Simulation summary

crystal; space group; method; mean atomic volume [Å^3/atom]
NaBCl4; I-42m; r²SCAN+rVV10; 22.3
monoclinic V2NbKO8; C2/m; r²SCAN+rVV10; 15.9
monoclinic Ag2GeTe3; Cc; DFT (r2SCAN); 31.3
tetragonal Al2InAs2Sb; I-4m2; PET-OMAD-S (machine-learned potential); 26.6